When electrons in Sr6YAl(BO3)6 [R-3] is calculated with HSE06 + spin-orbit coupling, the highest power factor normalised by the relaxation time at 300 K is 2.9 ×10¹⁰ W/(m K² s), the highest power factor normalised by the relaxation time at 600 K is 7.9 ×10¹⁰ W/(m K² s) and the highest power factor normalised by the relaxation time at 900 K is 14 ×10¹⁰ W/(m K² s).